DFT results

With r²SCAN+rVV10, we obtain for Gd₃SiI₃ in I4₁32 a magnitude of the Gd spin magnetic moment with spin-orbit coupling of 7.10 μB and a net spin moment with SOC of 0.27 μB per formula unit. With DFT (r2SCAN), we obtain for Cu₂La₃Si₄ in C2/m a ρλ along the worst axis of 51.7 ×10⁻¹⁶ Ω m².